Calculated properties

[r2SCAN meta-GGA] Pd2Ag3 (P21/m): interband contribution to ε2 at 0.5 eV = 63, interband contribution to ε2 at 0.75 eV = 35, interband contribution to ε2 at 1 eV = 26, interband contribution to ε2 at 1.25 eV = 23, interband contribution to ε2 at 1.5 eV = 19, interband contribution to ε2 at 2 eV = 15
[r2SCAN+D3(BJ)] monoclinic NbHf2Se6 (#12): a-axis length = 16.46 Å, b lattice parameter = 3.650 Å, length of lattice vector c = 7.634 Å, crystal density = 6.972 g/cm³, mean nearest-neighbour distance = 2.630 Å, conventional unit-cell parameter β = 106.5 deg
[r2SCAN meta-GGA] tetragonal Zr2N (#136): TCR at 300 K = 0.42 % per K, electrical resistivity at 77 K = 2.7 μΩ·cm, resistivity of a 8 nm nanowire along the most favorable of the three axes at 300 K = 22 μΩ·cm, current-weighted electron mean free path at 300 K = 5.8 nm, transport relaxation time τtr (Drude model, 300 K) = 11 fs, electronic thermal conductivity κe at 300 K estimated using the Wiedemann-Franz law = 27 W/(m·K)
[r2SCAN with HSE06 band edges] GaLiSi2O6 clinopyroxene (#15), substitutional tin on the gallium site (SnGa) (remark: The perfect crystal gains by a distortion that a defect or a carrier set off in another calculation, so it is probably unstable at 0 K, and these numbers are for the undistorted form): spectral width of the emission at T = 300 K (h⁺ capture, initial q = -1) = 0.82 eV
[SevenNet-0 (machine-learned potential)] orthorhombic NbTaHfC3 (#44), -1% uniaxial strain parallel to [100]: lowest optical-branch frequency at the BZ center (negative for an imaginary mode) = 84.58 cm-1
[r2SCAN meta-GGA] PdPt3As (Cmcm): unscreened Drude ħω_p = 5.36 eV, lowest bare plasma energy over all polarisations = 5.02 eV, lowest bulk plasmon energy = 22.39 eV, Q_LSP (−ε′/ε″) at 633 nm = 0.28, solar energy absorption of an opaque layer = 35 %, visible light transmittance of a 10 nm film = 25 %
[r2SCAN+rVV10] tetragonal strontium tantalum oxynitride (SrTaO2N) (#123), (100) facet: surface formation energy = 1.60 J m-2
[PBEsol+D3(BJ)] rhombohedral La2MgGeO6 (#148), +3% strain along [11-20], no Poisson relaxation: elastic strain energy = 8.770 meV atom⁻¹, axial stress under uniaxial loading (tensile positive) = 8.463 GPa
[PBEsol+DMFT] BaPdPt2O6 (Cmmm): calculated energy gap = 0.00 eV
[r2SCAN meta-GGA] monoclinic Ga2ZnCu6 (#12): Cu 3d orbital occupancy per atom = 9.8, centroid of the occupied Cu 3d PDOS (EF = 0) = -3.44 eV, Zn 3d orbital occupancy per atom = 10, centroid of the occupied Zn 3d PDOS (EF = 0) = -8.01 eV, Ga 4s orbital occupancy per atom = 1.4, centroid of the occupied Ga 4s PDOS (EF = 0) = -7.33 eV
[r2SCAN meta-GGA] tetragonal PdIr3Ca2Ge4 (#115): C11 = 161 GPa, C12 = 105 GPa, C13 = 130 GPa, C33 = 185 GPa, C44 = 41.9 GPa, C66 = 27.9 GPa
[GGA-PBEsol] cubic CdZnAgPd (#216): compression modulus = 127 GPa